Pd6ZnIn5 (space group Immm) by r2SCAN meta-GGA → elastic constant C11 202 GPa, elastic constant C12 126 GPa, elastic constant C13 85.0 GPa, elastic constant C22 157 GPa, elastic constant C23 123 GPa, elastic constant C33 189 GPa